Simulation summary

formula, symmetry, case, method, remark, result
CaZr(BO3)2, R-3, -, r2SCAN meta-GGA, -, gap slope with pressure 17.5 meV/GPa; calculated gap slope with log volume -2.03 eV; calculated least direct gap slope with log volume -2.03 eV; hydrostatic bulk modulus 116 GPa
Ba₂PdCu, R3m, -, r²SCAN+rVV10, -, mean Bader charge (Ba) 0.81 e; mean Bader charge (Pd) -1.13 e; mean Bader charge (Cu) -0.50 e
gallium, R3̄m, "-2.25% (0001) biaxial strain, out-of-plane dimension fixed", DFT (PBEsol), doubtful, energy relative to the unstrained cell 9.456 meV/atom
Pd2Au5Al, Pbam, -, r2SCAN meta-GGA, -, "electrons per atom (filled shells, Pd 4d) 9.4; band centre from the Fermi level (filled shells, Pd 4d) -2.85 eV; electrons per atom (filled shells, Au 5d) 9.7; band centre from the Fermi level (filled shells, Au 5d) -4.49 eV; electrons per atom (filled shells, Al 3p) 2.2; band centre from the Fermi level (filled shells, Al 3p) -4.47 eV"
Li2PaUN4, I-4m2, -, r2SCAN meta-GGA, -, "sizes of spin moments (with spin-orbit coupling, U) 0.83 μB; net spin moment (with spin-orbit coupling) 0.92 μB per formula unit"
Tl₂UBr₄F₂, C2/m, -, r²SCAN+U, -, electron mass (at 15° from [10−1]) 33 m_e; electron mass (along b) 44 m_e
NiBe₃, Immm, spin-orbit: if heavy, isotropic Eliashberg theory in r²SCAN, -, "superconducting temperature by isotropic Eliashberg theory in r2SCAN, with any correction for spin-orbit coupling 0.0 K"
YCuSTe, R3̄m, -, r2SCAN meta-GGA, -, formation energy -1.32 eV/atom
rock-salt lutetium monotelluride, Fm3̄m, -, r²SCAN+rVV10, -, states at Fermi level with spin-orbit coupling 0.52 per eV per atom
Y₅N, R3̄m, -, r2SCAN meta-GGA, -, calculated band gap 0.00 eV
Sr₄Pd₂Pt, R3̄m, -, r2SCAN meta-GGA, -, interband ε2 (0.5 eV) 43; interband ε2 (0.75 eV) 43; interband ε2 (1 eV) 23; interband ε2 (1.25 eV) 11; interband ε2 (1.5 eV) 12; interband ε2 (2 eV) 16
Sc2BeSi3, Fmmm, -, r2SCAN meta-GGA, -, "product of λ and the phonons' mean square energy 209 meV²; logarithmic mean energy of the phonons that couple in r2SCAN, with any correction for spin-orbit coupling 30.0 meV"
AgHg2BS4, Pmn21, holes, HSE06 with spin–orbit coupling, -, Seebeck coefficient at 600 K (doping 1e+18 per cm³) 673 μV/K; Seebeck coefficient at 600 K (doping 1e+19 per cm³) 475 μV/K; Seebeck coefficient at 600 K (doping 1e+20 per cm³) 282 μV/K; Seebeck coefficient at 600 K (doping 1e+21 per cm³) 120 μV/K
bismuth sulfide, R3̄c, -, AM05, -, lowest optical phonon at the zone centre (negative if imaginary) 45.52 cm⁻¹
Ta₂Nb₄As₃Bi₃, Cm, -, r2SCAN meta-GGA, -, calculated band gap 0.00 eV
Sc₄Co₂Pd, R3̄m, -, r2SCAN meta-GGA, -, log moment slope with log volume 5.36; hydrostatic bulk modulus 82.7 GPa